Simulation summary

| Formula | Space group | Functional | Phonon free energy F_ph(50 K) [meV/atom] | Phonon free energy F_ph(100 K) [meV/atom] | Phonon free energy F_ph(200 K) [meV/atom] | Phonon free energy F_ph(298 K) [meV/atom] | Phonon free energy F_ph(600 K) [meV/atom] | Phonon free energy F_ph(1000 K) [meV/atom] |
|---|---|---|---|---|---|---|---|---|
| B1 F1 O3 Pb2 | P6_3/m | r²SCAN | 68 | 64 | 47 | 22 | -90 | -292 |
| K1 Na1 S1 | Pnma | r²SCAN | 28 | 24 | 4 | -28 | -167 | -412 |
| Cu1 Gd2 Rb1 S4 | Cmcm | r²SCAN | 30 | 26 | 6 | -25 | -163 | -406 |
| Al5 La1 Ni2 | Immm | r²SCAN | 42 | 40 | 27 | 4 | -107 | -313 |
| Ge2B2O5 | P1 | r²SCAN | 97 | 95 | 88 | 74 | 3 | -142 |
| As1 H1 Mn2 O5 | Pnnm | r²SCAN+U | 94 | 92 | 82 | 66 | -19 | -183 |
| Au2 F8 Sb1 | C2/m | r²SCAN+rVV10 | 49 | 45 | 27 | 0.0 | -120 | -336 |
| B1 P1 Si2 | I-42d | r²SCAN | 80 | 79 | 74 | 63 | -6 | -150 |
| Ag1 As1 Rb2 S4 | P-1 | r²SCAN+rVV10 | 29 | 22 | -3 | -39 | -191 | -452 |
| SrSbF5 | Pbcm | r²SCAN | 42 | 39 | 23 | -3 | -121 | -337 |
| 2H-NbS2 | - | r²SCAN+rVV10 | 47 | 45 | 33 | 12 | -91 | -287 |
| Bi2 Pd1 Ru1 Zr2 | I-42d | r²SCAN | 26 | 21 | 0.0 | -33 | -178 | -429 |
| Au1 C1 N1 | P6mm | r²SCAN+rVV10 | 89 | 84 | 68 | 43 | -68 | -266 |
| LaAgGeTe3 | P21/m | r²SCAN+rVV10 | 16 | 8 | -23 | -66 | -242 | -536 |
| Ca1 Nb1 O7 Si2 | C2 | r²SCAN | 86 | 84 | 77 | 64 | -9 | -158 |
| In3 La1 Te6 Y2 | C2/m | r²SCAN+rVV10 | 14 | 5 | -28 | -74 | -257 | -561 |